First-principles data

film of ErSi on Si(100), with segregated Ti; r2SCAN with HSE06 band edges (remark: this method failed its lab check; 4f levels left out); electron barrier 0.38 eV; hole barrier 0.74 eV
BaSrAuZn (#216); r2SCAN meta-GGA; mean interband ε2 from 800 to 2500 nm 21
W2Mo3 (I4/mmm), (110) surface, 8.9 Å film; r2SCAN meta-GGA; mean distance to the nearest neighbour 2.664 Å; distance between the film's outermost nuclei 6.585 Å; shortest distance between two atoms 2.650 Å
inverse Heusler Mn2NiGa (F-43m); PET-OMat-S (machine-learned potential) (remark: without LO-TO splitting); highest zone-center phonon 251 cm⁻¹
YIr2P2, film with its surfaces parallel to the (100) planes, thickness ≈ 8 Å, indices referred to the ordered cell, Rh substituted for the outermost Ir; DFT (PBEsol); theoretical band gap 0.00 eV
Ta3SeI7 (#186); r2SCAN+rVV10; field gradient Vzz (Ta) -19.6 ×10²¹ V/m²; field gradient's asymmetry (Ta) 0.05; quadrupole coupling size (Ta) 1503 MHz; highest NQR line (Ta) 322 MHz; field gradient Vzz (Se) -0.99 ×10²¹ V/m²; field gradient's asymmetry (Se) 0.00
NaCuTiSe3 (P21/m); r2SCAN shifted to the HSE06 gap; theoretical onset above band gap 0.20 eV; onset of direct absorption at 10 per μm 1.48 eV; direct absorption at 589 nm 26 per μm; efficiency of an ideal solar cell 0.5 μm thick by direct absorption 18.3 %
ZnIBr2 (#1); r2SCAN+rVV10; nearest neighbours (Zn–Br) 2.39 Å; nearest neighbours (Zn–I) 2.62 Å; nearest neighbours (I–I) 2.84 Å
Tl2PbNpS4 (#10); r2SCAN+rVV10; electron mass (along c) 4.3 m_e; electron mass (along b) 4.4 m_e
CsSrIrH6 (#149); r2SCAN + spin-orbit coupling; r2SCAN gap with the coupling 2.48 eV
ScPd6Al (P4/mmm); r2SCAN meta-GGA; shear modulus 56.1 GPa; Young's modulus 152 GPa; Poisson ratio 0.35; density 9.77 g/cm³; hydrostatic bulk modulus 170 GPa; universal anisotropy index 1.7
BiAlTeCl4 (#82); r2SCAN meta-GGA; bulk modulus 12 GPa
LaFeN3 (#12); r2SCAN meta-GGA; mean spins with what they induce (Fe) 1.22 μB
lanthanum cobalt oxyphosphide (#129); r2SCAN meta-GGA (remark: metallic, and in good metals electrons carry most of the heat); electronic thermal conductivity by Wiedemann Franz at 300 K (PBEsol) 26 W/(m K); bulk over shear modulus 1.87; longitudinal sound speed 5.46 km/s; transverse sound speed 3.05 km/s; mean sound speed 3.40 km/s; Debye temperature 398 K; minimum lattice thermal conductivity 1.0 W/(m K)
TiP2O6F2 (#164); HSE06 hybrid DFT; electronic permittivity 2.96; refractive index 1.72; birefringence 0.198; reflectance below the gap 0.070; electronic polarisability 13.0 Å³ per formula unit
CuSc5S8 (F-43m), holes; r2SCAN + spin-orbit coupling (remark: The undoped crystal's own electrons and holes change the coefficient by 10 μV/K or more up to 10¹⁸ per cm³ at 900 K, and the second set's often at heavier doping and lower temperature too. Those values hang on the gap, and on giving electrons and holes the same relaxation time. r2SCAN usually makes a gap too narrow. HSE06 gives these bands a gap of 2.09 eV); highest power factor over relaxation time (300 K) 16 ×10¹⁰ W/(m K² s); highest power factor over relaxation time (600 K) 25 ×10¹⁰ W/(m K² s); highest power factor over relaxation time (900 K) 25 ×10¹⁰ W/(m K² s)